DFT results

formula & space group & case & method & remark & result \\
\hline
Sc1 Se2 & P-1, #2 & - & r2SCAN+rVV10 & - & hole density of states mass 0.97 m_e; effective density of valence states at 300 K 2.4e+19 per cm³; distance to the next valence band 0.39 eV \\
LaIrZnGe2 & I-4m2 & - & r2SCAN & - & quadrupole coupling size (Zn) 0.813 MHz; highest NQR line (Zn) 0.244 MHz; field gradient Vzz (Ge) 6.79 ×10²¹ V/m²; field gradient's asymmetry (Ge) 0.68; quadrupole coupling size (Ge) 32.2 MHz; highest NQR line (Ge) 5.16 MHz \\
FeV2S4 & C2/m & - & r2SCAN & - & spin polarisation at Fermi level -100 % \\
AuAlSe2 & I-42d & - & r2SCAN+D3(BJ) & - & calculated smallest direct gap 0.672 eV \\
Ni3 P1 & I-4, #82 & v$_{Ni}$[0], 8g (0.03, 0.13, 0.23), nickel-rich growth & r2SCAN & - & unrelaxed formation energy 0.82 eV; change of net moment 0.0 μB \\
Cu1 N2 Sb1 & I-42d, #122 & - & r2SCAN & metallic, and in good metals electrons carry most of the heat; the lattice part leaves out scattering by electrons, so may be too high & lowest optical phonon at the zone centre (negative if imaginary) 73.82 cm⁻¹; mean lattice thermal conductivity at 300 K 3.606 W/(m K); lattice thermal conductivity across the c axis at 300 K 3.350 W/(m K); lattice thermal conductivity along the c axis at 300 K 4.118 W/(m K); mean lattice thermal conductivity at 300 K with a single isotope of each element 3.615 W/(m K) \\
Rh2 Sr1 Zn2 & I4/mmm, #139 & - & r2SCAN & - & elastic constant (C11) 126 GPa; elastic constant (C12) 50.2 GPa; elastic constant (C13) 87.5 GPa; elastic constant (C33) 140 GPa; elastic constant (C44) 25.1 GPa; elastic constant (C66) 32.0 GPa \\
WIrPt & Imm2 & - & r2SCAN & - & resistivity times mean free path along worst axis 26.0 ×10⁻¹⁶ Ω m² \\
Hg2 Mg1 Te3 & Cmc2$_1$, #36 & - & r2SCAN+rVV10 & - & electron density of states mass 0.081 m_e; effective density of conduction states at 300 K 5.7e+17 per cm³; distance to the next conduction band 0.72 eV; hole mass 0.84 m_e; hole density of states mass 1.3 m_e; effective density of valence states at 300 K 3.5e+19 per cm³ \\
Sc3As2 & Pnma & - & r2SCAN & - & plasma frequency 1.84 eV; rms Fermi velocity 2.01 ×10⁵ m/s; resistivity times mean free path 32.1 ×10⁻¹⁶ Ω m²; lowest plasma frequency 1.40 eV; highest plasma frequency 2.27 eV; resistivity times mean free path along best axis 20.5 ×10⁻¹⁶ Ω m² \\
C$_{12}$H$_{11}$CuIN$_3$S$_2$ & P-1, #2 & - & r2SCAN+rVV10 shifted to the HSE06 gap & - & refractive index at 589 nm (at 13° from a) 1.83; refractive index at 589 nm (at 26° from c) 1.94; refractive index at 589 nm (at 25° from b) 2.03 \\
B4 Li1 Na1 O7 & Fdd2, #43 & - & HSE06 & - & calculated least direct gap 7.87 eV; calculated band gap with spin-orbit coupling 7.87 eV \\
K3 Pb2 S6 Ta1 & C2/m, #12 & - & r2SCAN+rVV10 shifted to the HSE06 gap & - & refractive index at 589 nm (perpendicular to the ab plane) 2.57; refractive index at 589 nm (along b) 4.22; refractive index at 589 nm (along a) 4.43 \\
Ga1 Hf1 & I4$_1$/amd, #141 & - & r2SCAN & - & states at the Fermi level 0.39 per eV per atom \\
Bi2 Rh1 Ti4 & I4/mcm, #140 & - & r2SCAN & - & states at the Fermi level 0.39 per eV per atom \\
C3 Hf2 Ta1 & I4/mmm, #139 & - & PBEsol & - & formation energy -0.92 eV/atom \\
Bi2ZnTiO6 & I4mm & - & r2SCAN & - & calculated non-polar reference's band gap 0.87 eV \\
Cu1 Ni3 & I4/mmm, #139 & - & r2SCAN & - & net magnetic moment 0.48 μB/atom \\
Cu1 Hg2 In1 S4 & Cm, #8 & - & HSE06 & - & calculated smallest direct gap 0.682 eV \\
FeCo7 & P4/mmm & - & r2SCAN & - & absorption of a small sphere in water (400 to 700 nm) 15 μm²/μm³; absorption of a small sphere in water (700 to 1350 nm) 4.2 μm²/μm³ \\
La2 Ni1 P2 & I4/mmm, #139 & ε$_{biax}$ = +1.5% in the (100) plane & PBEsol+DMFT & - & largest lasting moment of a d shell in the paramagnet 0.193 μB; largest instantaneous moment of a d shell 0.981 μB; mass enhancement of the quasiparticles 1.292 \\
C5 Cr1 Ti4 & R-3m, #166 & - & r2SCAN & - & shear modulus 182 GPa; Young's modulus 443 GPa; Poisson ratio 0.22; density 5.12 g/cm³; hydrostatic bulk modulus 262 GPa; universal anisotropy index 0.01 \\
Ag2 Pd1 Sc8 & C2/m, #12 & - & r2SCAN & - & resistivity times mean free path along worst axis 84.5 ×10⁻¹⁶ Ω m² \\
ThPuBr6 & R-3 & - & r2SCAN+U & - & sizes of spin moments (with spin-orbit coupling, Pu) 5.36 μB; net spin moment (with spin-orbit coupling) 5.85 μB per formula unit \\
Cu1 La1 P1 & P-6m2, #187 & - & r2SCAN & - & volume 20.1 Å³/atom \\
CuNiSbS3 & P212121 & Sb vacancy & r2SCAN with HSE06 band edges & - & unpaired electrons (charge +1) 0.00; unpaired electrons (charge -1) 0.00; unpaired electrons (charge -2) 1; unpaired electrons (charge -3) 0.00 \\
Cd1 Cs1 F4 Rb1 & I4mm, #107 & - & HSE06 & - & calculated least direct gap 6.98 eV; calculated band gap with spin-orbit coupling 6.00 eV \\
P1 Ru1 Y1 & Pnma, #62 & - & r2SCAN & - & resistivity times mean free path along worst axis 42.0 ×10⁻¹⁶ Ω m² \\
F6 La1 Ru1 & Fm-3m, #225 & - & r2SCAN & - & electrons per atom (filled shells, F 2p) 5.5; band centre from the valence band top (filled shells, F 2p) -5.38 eV \\
ScPtGa4 & Cmcm & - & r2SCAN & - & resistivity times mean free path along worst axis 28.9 ×10⁻¹⁶ Ω m² \\
Fe3 Ni1 & P6$_3$/mmc, #194 & - & HSE06 & not the ground state & net magnetic moment 2.51 μB/atom \\
C-type Sc$_2$O$_3$ & - & (N$_{O}$–H$_{i}$) defect complex & HSE06 & - & binding energy (positive if they attract) (N_O(+2) + H_i(+1) → N_O–H_i(+3)) -0.30 eV; binding energy (positive if they attract) (N_O(-1) + H_i(+1) → N_O–H_i(0)) 1.56 eV; binding energy (positive if they attract) (N_O(-1) + H_i(-1) → N_O–H_i(-2)) -0.19 eV \\